First-principles data

compound & space group & theory & result \\
\hline
HoAs & Fm-3m & DFT (r2SCAN) & mean Bader charge on holmium atoms 1.74 e; mean Bader charge on arsenic atoms -1.74 e \\
LaSb$_3$Se$_6$ & P2$_1$/m & r2SCAN+rVV10 & mean Bader charge on lanthanum atoms 1.81 e; mean Bader charge on antimony atoms 1.03 e; mean Bader charge on selenium atoms -0.82 e \\
Ag$_2$CuF$_6$ & P2$_1$/c & r2SCAN+U & mean Bader charge on silver atoms 1.28 e; mean Bader charge on copper atoms 1.43 e; mean Bader charge on fluorine atoms -0.66 e \\
C$_4$H$_6$NO$_5$Rh & P2$_1$/c & r2SCAN+rVV10 & mean Bader charge on nitrogen atoms 0.27 e; mean Bader charge on hydrogen atoms 0.08 e; mean Bader charge on rhodium atoms 1.16 e; mean Bader charge on carbon atoms 0.80 e; mean Bader charge on oxygen atoms -1.02 e \\
Rb3KCd2H8 & P-3m1 & DFT (r2SCAN) & mean Bader charge on rubidium atoms 0.82 e; mean Bader charge on potassium atoms 0.78 e; mean Bader charge on cadmium atoms 0.53 e; mean Bader charge on hydrogen atoms -0.54 e \\
Y$_2$ZrIr$_2$In$_3$ & Amm2 & DFT (r2SCAN) & mean Bader charge on yttrium atoms 1.65 e; mean Bader charge on zirconium atoms 1.63 e; mean Bader charge on iridium atoms -1.88 e; mean Bader charge on indium atoms -0.38 e \\
NbRhIrPt & Pmmm & DFT (r2SCAN) & mean Bader charge on niobium atoms 1.64 e; mean Bader charge on rhodium atoms -0.29 e; mean Bader charge on iridium atoms -0.63 e; mean Bader charge on platinum atoms -0.72 e \\
IrPtZn4Ge2 & P-6m2 & DFT (r2SCAN) & mean Bader charge on iridium atoms -1.31 e; mean Bader charge on platinum atoms -1.29 e; mean Bader charge on zinc atoms 0.49 e; mean Bader charge on germanium atoms 0.33 e \\